Simulation summary

| Formula | Space group | Theory | Result |
|---|---|---|---|
| InAl2Ga2N3As2 | Cm | SevenNet-l3i5 (machine-learned potential) | unit-cell volume (Z = 2) 325.6 Å³ |
| RaPoO₃ | R3m | r2SCAN+rVV10 | unit cell volume (hexagonal axes, 15 atoms) 263.6 Å³ |